DFT results

Within r2SCAN meta-GGA, ordered Rb3LiCu2Te1.5S1.5 [Amm2, no. 38] is found to have a cell volume (36 atoms) of 1258 Å³.